Calculated properties

Compound, Symmetry, Functional, "Cell volume V (hexagonal axes, 24 atoms) [Å³]", Volume per atom [Å³]
GeSi7, R3m, PBEsol, 488.2, 20.34